Calculated properties

compound & symmetry & case & theory & result & observed \\
\hline
rock-salt barium oxide (BaO) & Fm-3m & - & GGA-PBEsol & mean linear thermal expansion coefficient at 300 K 15.16 10⁻⁶/K; mean Grüneisen parameter at 300 K 1.882; heat capacity at constant pressure at 300 K 48.28 J/(mol K); entropy at 298.15 K 73.24 J/(mol K) & linear thermal expansion coefficient 17.8 10⁻⁶/K (mean), Grüneisen parameter 1.555 (rock salt, 280 K), heat capacity 47.78 J/(mol K), standard entropy 70.2 J/(mol K) (298 K) \\
monoclinic Ca$_{16}$Mg$_{12}$Zn & Cm & - & r²SCAN & energy above hull 63 meV/atom; cohesive energy 1.94 eV/atom; states at Fermi level 0.79 per eV per atom; unenhanced Sommerfeld coefficient 54.2 mJ/(mol K²); density 1.77 g/cm³ & - \\
V5B2S & I4/mcm & - & r²SCAN & energy above hull 0.0 meV/atom; cohesive energy 5.68 eV/atom; states at Fermi level 0.50 per eV per atom; unenhanced Sommerfeld coefficient 9.36 mJ/(mol K²); density 6.04 g/cm³ & - \\
Sr2Ni4Ga3Si & P-4m2 & - & r²SCAN & energy above hull 104 meV/atom; cohesive energy 3.94 eV/atom; states at Fermi level 0.59 per eV per atom; unenhanced Sommerfeld coefficient 13.9 mJ/(mol K²); density 6.22 g/cm³ & - \\
orthorhombic MgV$_{4}$O$_{10}$ & Amm2 & - & r²SCAN+U & vibrational entropy (50 K) 21 J/(mol K); vibrational entropy (100 K) 69 J/(mol K); vibrational entropy (200 K) 176 J/(mol K); vibrational entropy (298 K) 272 J/(mol K); vibrational entropy (600 K) 486 J/(mol K); vibrational entropy (1000 K) 664 J/(mol K) & - \\
tetragonal Zn$_{3}$CoN & P4/mmm & - & PBEsol+DMFT & electronic heat capacity coefficient γ 8.710 mJ/(mol K²) & - \\
wolframite-type gallium niobate (GaNbO4) & - & - & GGA-PBEsol & lowest optical phonon at the zone centre (negative if imaginary) 135.7 cm⁻¹; mean electronic relative permittivity 5.494; mean linear thermal expansion coefficient at 300 K 5.213 10⁻⁶/K; mean Grüneisen parameter at 300 K 1.073; heat capacity at constant pressure at 300 K 112.86 J/(mol K); entropy at 298.15 K 103.08 J/(mol K) & - \\
D019 Co$_{3}$Pt & P6$_{3}$/mmc & (0001) surface plane, 4.1 Å thick film & PBEsol+DMFT & electronic heat capacity coefficient γ 115.32 mJ/(mol K²) & - \\
CuSn (Cu → Ni substitution at 2 of 10 Cu sites) & - & - & r²SCAN & volume change on forming from the elements -6.29 %; heat of formation -0.1026 eV/atom; energy above competing phases -0.0065 eV/atom & - \\
trigonal ordered Ba$_{0.5}$Sr$_{0.5}$AuAs & P-3m1 & - & r²SCAN+rVV10 & energy above hull 0.0 meV/atom; cohesive energy 4.05 eV/atom; states at Fermi level 0.03 per eV per atom; unenhanced Sommerfeld coefficient 0.24 mJ/(mol K²); density 8.30 g/cm³; formation energy with spin-orbit coupling -1.070 eV/atom & - \\
SnN2 & Pa-3 & - & r²SCAN & lowest optical phonon at the zone centre (negative if imaginary) 154.1 cm⁻¹; mean linear thermal expansion coefficient at 300 K 5.029 10⁻⁶/K; mean Grüneisen parameter at 300 K 1.255; heat capacity at constant pressure at 300 K 50.91 J/(mol K); entropy at 298.15 K 44.01 J/(mol K) & - \\
tetragonal SrCa$_{2}$BiN & P4/mmm & - & r²SCAN+rVV10 & vibrational entropy (50 K) 22.5 J/(mol K); vibrational entropy (100 K) 63.5 J/(mol K); vibrational entropy (200 K) 128.0 J/(mol K); vibrational entropy (298 K) 172.5 J/(mol K); vibrational entropy (600 K) 256.0 J/(mol K); vibrational entropy (1000 K) 319.0 J/(mol K) & - \\
TiAu4 & I4/m & - & r²SCAN & energy above hull 0.0 meV/atom; states at Fermi level 0.38 per eV per atom; unenhanced Sommerfeld coefficient 4.45 mJ/(mol K²); density 16.34 g/cm³; formation energy with spin-orbit coupling -0.330 eV/atom & - \\
cubic TaMoCo$_{4}$ & F-43m & - & r²SCAN & energy above hull 47 meV/atom; cohesive energy 5.45 eV/atom; states at Fermi level 0.72 per eV per atom; unenhanced Sommerfeld coefficient 10.20 mJ/(mol K²); density 11.23 g/cm³; formation energy with spin-orbit coupling -0.034 eV/atom & - \\
tetragonal Al$_{2}$TeS$_{2}$ & I4$_{1}$md & - & r²SCAN+rVV10 & vibrational entropy (50 K) 18.5 J/(mol K); vibrational entropy (100 K) 47.5 J/(mol K); vibrational entropy (200 K) 99.5 J/(mol K); vibrational entropy (298 K) 139.5 J/(mol K); vibrational entropy (600 K) 220.0 J/(mol K); vibrational entropy (1000 K) 282.0 J/(mol K) & - \\
orthorhombic Fe$_{3}$Pd$_{3}$Pt$_{2}$ & Pmmm & - & r²SCAN & energy above hull 16 meV/atom; cohesive energy 4.94 eV/atom; states at Fermi level 0.53 per eV per atom; unenhanced Sommerfeld coefficient 9.92 mJ/(mol K²); density 12.86 g/cm³; formation energy with spin-orbit coupling -0.225 eV/atom & - \\
Pa$_2$Rb$_3$Se$_6$U & C2/m & - & r²SCAN+rVV10 & energy above hull 22 meV/atom; cohesive energy 4.77 eV/atom; states at Fermi level 0.59 per eV per atom; unenhanced Sommerfeld coefficient 16.7 mJ/(mol K²); density 6.46 g/cm³; formation energy with spin-orbit coupling -1.544 eV/atom & - \\
tetragonal Fe$_{2}$NiB & I-4 & - & PBEsol+DMFT at 600 K with a fixed double counting & magnetic ions' share of the states at the poorer edge of the gap by DMFT, taken as 0 if there is no gap or a wide band sets it 0.00 %; electronic heat capacity coefficient by DMFT 66.72 mJ/(mol K²) & - \\
tetragonal ordered MgSn$_{0.5}$Ge$_{0.5}$P$_{2}$ & I-4 & - & PET-OMAD-S (machine-learned potential) & mean linear thermal expansion coefficient at 300 K 3.559 10⁻⁶/K; mean Grüneisen parameter at 300 K 0.424; heat capacity at constant pressure at 300 K 88.28 J/(mol K); entropy at 298.15 K 111.20 J/(mol K) & - \\
tetragonal VMnGa & I4mm & - & r²SCAN & energy above hull 0.0 meV/atom; cohesive energy 3.89 eV/atom; states at Fermi level 0.28 per eV per atom; unenhanced Sommerfeld coefficient 1.98 mJ/(mol K²); density 6.87 g/cm³ & - \\
orthorhombic Tb$_{2}$Rh$_{3}$Ga$_{5}$ & Ibam & - & ab initio molecular dynamics (r²SCAN, at a learned potential's melting point) & heat of fusion by ab initio dynamics 224 kJ/mol; change of volume on melting 4.0 %; volume of the crystal at the calculated melting point, by ab initio dynamics 18.57 Å³ per atom; density of the melt at the calculated melting point, by ab initio dynamics 8.39 g/cm³; mean diffusion coefficient of the melt's atoms at the calculated melting point, by ab initio dynamics 0.7 10⁻⁵ cm²/s; density of states at the Fermi level of the melt at the calculated melting point, by ab initio dynamics 0.49 per eV and atom & - \\
orthorhombic CaZn$_{2}$O$_{3}$ & Cmc2$_{1}$ & - & PET-MAD, harmonic, on a structure that the potential relaxed and DFT didn't & ratio of the lowest phonon gap's upper edge to its lower (1 if there is no gap) by a learned potential 1.06; zero-point energy by a learned potential 57.2 meV per atom; vibrational entropy at 298 K by a learned potential 135.0 J/(mol K) & - \\
monoclinic HfW$_{2}$O$_{6}$ & P2$_{1}$/c & - & PET-MAD, harmonic, on a structure that the potential relaxed and DFT didn't & ratio of the lowest phonon gap's upper edge to its lower (1 if there is no gap) by a learned potential 1.04; zero-point energy by a learned potential 68.1 meV per atom; vibrational entropy at 298 K by a learned potential 166.5 J/(mol K) & - \\
Ag7Zn5In & Imm2 & - & r²SCAN & energy above hull 41 meV/atom; cohesive energy 2.31 eV/atom; states at Fermi level 0.26 per eV per atom; unenhanced Sommerfeld coefficient 7.9 mJ/(mol K²); density 9.11 g/cm³ & - \\